First-principles data

HfVSiGe in Pmm2 by PBEsol → unit cell volume (Z = 1) 62.95 Å³
InAlAsSb in P3m1, No. 156 by PBE → cell volume 119.4 Å³, number of formula units Z 1
Na$_{2}$AgBiS$_{4}$ in P2, No. 3 by PBEsol → unit cell volume 342.9 Å³, number of atoms in the cell 16
beta-cadmium diphosphide in P4$_{3}$2$_{1}$2, No. 96 by revTPSS → unit cell volume (24 atoms) 562.3 Å³
YNi(SO$_{4}$)(OH)$_{3}$ in Pnma, No. 62 by r²SCAN+U → conventional cell volume (Z = 4) 520.0 Å³
TiPtAl2 in P21/m by PET-OMat-S (machine-learned potential) → cell volume V 123.4 Å³, number of atoms in the cell 8
paramelaconite (Cu$_{4}$O$_{3}$) by BEEF-vdW → volume of the conventional unit cell (Z = 4) 355.9 Å³
ZrBi$_{2}$ in I4/mcm, No. 140 by r²SCAN+rVV10 → volume of the unit cell 315.7 Å³, number of formula units Z 4